r2SCAN+U run on MgNi5O6 in C2/m finished: volume of the conventional unit cell = 219.8 Å³, number of formula units Z = 2
r2SCAN meta-GGA run on Cu4NiO5 in C2/m finished: volume of the conventional unit cell = 208.0 Å³, number of formula units Z = 2, volume per atom = 10.40 Å³
HSE06 hybrid DFT run on Y3GaAl3P7 in R3m finished: volume of the conventional unit cell (hexagonal axes, Z = 3) = 1030 Å³
DFT (PBEsol) run on TaVNbRu in Imma finished: volume of the conventional unit cell = 244.3 Å³, number of formula units Z = 4, volume per atom = 15.27 Å³
r2SCAN+D3(BJ) run on Nb2Sn3S7Se3 in Cm finished: volume of the conventional unit cell = 707.4 Å³, number of formula units Z = 2
DFT (PBEsol) run on Cs2Rb2BeAs2 in R-3m finished: volume of the conventional unit cell (hexagonal axes, 21 atoms) = 830.8 Å³
r2SCAN+rVV10 run on La4PBr5 in C2/m finished: volume of the conventional unit cell = 648.6 Å³, number of atoms in the cell = 20
rev-vdW-DF2 run on omega-Nb finished: volume of the conventional unit cell = 55.22 Å³, number of atoms in the cell = 3
DFT (PBEsol) run on CuAgO in Cmme (remark: doubtful: it relaxed to a cell whose proportions differ from the given one's by over 8%) finished: volume of the conventional unit cell = 175.7 Å³, number of atoms in the cell = 12, volume per atom = 14.64 Å³
DFT (PBE) run on Fe2Co7Ni in P3m1 finished: volume of the conventional unit cell = 110.3 Å³, number of atoms in the cell = 10, volume per atom = 11.03 Å³
WC run on Sr2SnTiO6 in I4/m finished: volume of the conventional unit cell (20 atoms) = 250.5 Å³, volume per atom = 12.53 Å³
DFT (PBEsol) run on AgGaSeTe in I212121 finished: volume of the conventional unit cell = 431.5 Å³, number of formula units Z = 4
DFT (PBE) run on LuYO3 in P3m1 finished: volume of the conventional unit cell (Z = 1) = 65.63 Å³
r2SCAN meta-GGA run on Ta2GaC MAX phase in P63/mmc finished: volume of the conventional unit cell = 113.3 Å³, number of atoms in the cell = 8
HSE06 hybrid DFT run on ZrCu3S4 in P-43m finished: volume of the conventional unit cell = 180.3 Å³, number of formula units Z = 1
r2SCAN+U+rVV10 run on sarcopside-type Ni3(PO4)2 in P21/c finished: volume of the conventional unit cell = 272.2 Å³, number of formula units Z = 2
DFT (PBE) run on NiAs-type CrTe in P63/mmc finished: volume of the conventional unit cell = 91.90 Å³, number of atoms in the cell = 4, volume per atom = 22.98 Å³
r2SCAN+rVV10 run on PtGe2O6 in P42/mnm finished: volume of the conventional unit cell (18 atoms) = 176.0 Å³
N12 run on Y5Ti3N8 in R-3m finished: volume of the conventional unit cell (hexagonal axes, 48 atoms) = 578.2 Å³
DFT (PBE) run on MnP-type ZrTe in Pnma finished: volume of the conventional unit cell = 197.8 Å³, number of atoms in the cell = 8
r2SCAN meta-GGA run on Al2Si5P3 in I-4m2 finished: volume of the conventional unit cell (Z = 2) = 399.0 Å³
PET-OMAD-S (machine-learned potential) run on Sc5Ga2N7 in C2/m finished: volume of the conventional unit cell = 298.8 Å³, number of atoms in the cell = 28, volume per atom = 10.67 Å³
r2SCAN meta-GGA run on CsLa2H2S2 in P-3m1 finished: volume of the conventional unit cell (Z = 3) = 527.3 Å³
PET-OMat-S (machine-learned potential) run on YNiIn2 in Cmcm finished: volume of the conventional unit cell (Z = 4) = 335.2 Å³
r2SCAN meta-GGA run on CsAu in P63/mmc finished: volume of the conventional unit cell = 320.2 Å³, number of atoms in the cell = 8
r2SCAN meta-GGA run on Mo6AlSi in P4/mmm finished: volume of the conventional unit cell (Z = 1) = 121.0 Å³, volume per atom = 15.13 Å³
r2SCAN+D4 run on ScPTe in P4/nmm finished: volume of the conventional unit cell = 134.8 Å³, number of atoms in the cell = 6
EAM (force field) run on Fe3PtNi2 in Cmmm finished: volume of the conventional unit cell = 138.5 Å³, number of formula units Z = 2, volume per atom = 11.54 Å³
PET-OMat-S (machine-learned potential) run on Ni2CuSn4 in R-3m finished: volume of the conventional unit cell (hexagonal axes, Z = 3) = 403.3 Å³
HSE06 hybrid DFT run on kesterite Cu2ZnGeS4 in I-4 finished: volume of the conventional unit cell (Z = 2) = 302.8 Å³, volume per atom = 18.92 Å³
rVV10 run on AlB2-type TaB2 in P6/mmm finished: volume of the conventional unit cell = 27.96 Å³, number of formula units Z = 1
DFT (PBEsol) run on MgZn2S2Te in P3m1 finished: volume of the conventional unit cell (6 atoms) = 138.9 Å³